First-principles data

Formula & Symmetry & Functional & Result \\
\hline
Os9Re9B2 & P-6m2, No. 187 & DFT (r2SCAN) & volume of the unit cell (Z = 1) 270.8 Å³; volume per atom 13.54 Å³ \\
Na5NpO6 & C2/m & DFT (r2SCAN) & cell volume V 307.9 Å³; number of atoms in the cell 24 \\
TiLuNO2 & Imma, No. 74 & MACE-MPA-0 (machine-learned potential) & conventional cell volume 225.5 Å³; number of atoms in the cell 20 \\
SnGe3Si12 & Cm, No. 8 & PET-MAD-S 1.6 (machine-learned potential) & volume of the conventional unit cell 685.4 Å³; number of atoms in the cell 32 \\
TiZrSi2 & Pmmm, No. 47 & PET-OMat-S (machine-learned potential) & conventional cell volume 65.93 Å³; number of formula units Z 1; volume per atom 16.48 Å³ \\
Al2MnGeO6 & R3, No. 146 & MACE-MPA-0 (machine-learned potential) & unit-cell volume (hexagonal axes) 294.7 Å³; number of formula units Z 3 \\
Sn2GePb2 & R-3m, No. 166 & HISS & conventional cell volume (hexagonal axes) 1027 Å³; number of atoms in the cell 30 \\
MgV4AlC2 & P-6m2 & DFT (r2SCAN) & conventional cell volume 100.1 Å³; number of atoms in the cell 8; volume per atom 12.51 Å³ \\
Ni4ScAs2 & Cmmm, No. 65 & DFT (r2SCAN) & unit cell volume 191.0 Å³; number of atoms in the cell 14; volume per atom 13.64 Å³ \\
Mg2AcEu & P4/mmm, No. 123 & DFT (r2SCAN) & cell volume V (Z = 1) 136.8 Å³ \\
Ba5(BO3)3F & Pnma & r²SCAN+D4 & volume of the unit cell (Z = 4) 1155 Å³ \\
Mg2Zr4CN & P-3m1 & DFT (PBEsol) & unit cell volume 145.4 Å³; number of formula units Z 1 \\